First-principles data

Formula; Symmetry; Case; Method; Remark; Result
YFe5Ga7; Imm2; -; r2SCAN; -; "avg. Bader vol. (Y) 14.8 Å^3; avg. Bader vol. (Fe) 13.0 Å^3; avg. Bader vol. (Ga) 15.7 Å^3"
Cs4BeBiAs(001) surface; P2_1/m; -; r²SCAN+rVV10; -; surface ionization potential (IP) 2.09 eV
amorphous Si69La31 oxide; -; -; a learned potential; -; "density 3.558 g/cm^3; number density 66.291 atoms/nm³; mean coordination of the cations 4.880"
Na2Li2Zn2SeS3; Cm; -; r2SCAN; -; "relative permittivity εr (electronic contribution, averaged over directions) 4.494; long-wavelength refractive index n∞ averaged over polarisation directions 2.120"
rubidium molybdenyl iodate (RbMoO3(IO3)); Pna2_1; H_{i} defect; r²SCAN with HSE06 band edges; -; "zero-phonon line energy E_ZPL for capture of a hole by the defect with charge 0 2.70 eV; E_rel (h⁺ capture at q = 0) 0.88 eV; luminescence band maximum for radiative capture of a hole by the defect with charge 0 1.82 eV; emission FWHM at 300 K for hole capture in charge state 0 0.71 eV"
Mg6CoSn2; P-62m; -; r2SCAN; -; density of states at the Fermi level 0.47 per eV per atom
Ca3Pt3Si; C2/m; -; r2SCAN; -; "energy width ΔE of the hyperbolic window 0.00 eV; mean imaginary dielectric constant ε₂ due to interband transitions at wavelengths of 800 to 2500 nm 32"
WNi6Sb; Pmm2; -; r2SCAN; -; "avg. Bader vol. (W) 13.9 Å^3; avg. Bader vol. (Ni) 11.1 Å^3; avg. Bader vol. (Sb) 15.7 Å^3"
Ti4RuZn3; P4/mmm; -; r2SCAN; -; ΔHf -0.37 eV/atom
tungsten hexaiodide (WI6); P-31m; -; r²SCAN+rVV10; -; ΔHf -0.09 eV/atom
Ta5Pb2C3; R-3m; -; PBEsol; -; average volume per atom 14.9 Å^3/atom
Na3UF7; Cm; -; HSE06; -; largest magnitude of the magnetisation integrated over one U-centred atomic sphere 1.67 μB
Sc2RuFe; P4/mmm; -; PBEsol; without LO-TO splitting; top zone-centre optical mode 282 cm^-1
Mn2BN; P63/mmc; -; r2SCAN; -; "largest site-resolved magnetic moment 2.31 μB; saturation magnetization 0.00 T; absolute value of the spin polarization at EF 0.00 %; magnetic energy difference ΔE = E_other − EFM (lowest-energy other order) -186 meV per magnetic atom"
La2YAlC; P4/mmm; -; r2SCAN; -; "R at λ = 450 nm 46 %; R at λ = 550 nm 53 %; R at λ = 633 nm 51 %; R at λ = 650 nm 50 %"
C2/m CuAl(001) on I4/mmm Bi2O2Se(103); -; -; r²SCAN+rVV10; -; minimum atom–atom distance between film and substrate 1.79 Å
Hf6Ti20FeC27; Fm-3m; double counting: fixed, bands: r2scan, kelvin: 600; r²SCAN+DMFT at 600 K with a fixed double counting, paramagnetic; -; "DMFT gap in the paramagnetic phase 0.0 eV; max. long-lived local moment mz (DMFT, PM phase) 1.08 μB; maximum root-mean-square z component of the instantaneous local moment in DMFT 1.91 μB"
LuBiSe3; R3m; -; r²SCAN shifted to the HSE06 gap with spin–orbit coupling; -; "computed offset of the absorption onset above the band gap 0.03 eV; photon energy at which the direct absorption coefficient reaches 10 μm⁻¹ 1.67 eV; α at 589 nm (direct transitions only) 15 per μm; ideal PCE at 0.5 μm absorber thickness (direct transitions only) 22.8 %"
LaTe2S; Cmcm; -; r²SCAN+rVV10; -; "magnitude of CQ(S) 5.88 MHz; highest zero-field quadrupole resonance frequency of the S nuclei 2.94 MHz"
Cu2HgZrSe2Te2; Fmm2; +2% biaxial strain in the (100) plane, other dimensions held; PBEsol; -; wavenumber of the lowest-lying optical phonon at the Brillouin zone centre (negative if imaginary) 28.01 cm^-1
Hf2Zn2Ga; Cmmm; -; r2SCAN; -; DOS near EF (about ±0.2 eV) 0.409 states/eV per atom
C6H18BGaO; P21/c; at 1 GPa; HSE06+D3; -; "computed smallest direct gap 7.033 eV; hole eff. mass (directional harmonic avg.) 3.628 m_e"
La2AuZn4Al3; P-4m2; -; r2SCAN; -; "real permittivity ε′ at 633 nm -3.2; absorptive part ε2 of the complex permittivity for 633 nm light 22"
yttrium carbodiimide (Y2(CN2)3); R-3c; Ca_{Y} defect; r²SCAN with HSE06 band edges; further charges may be stable; luminescence band width at 300 K for capture of an electron by the defect with charge 0 0.56 eV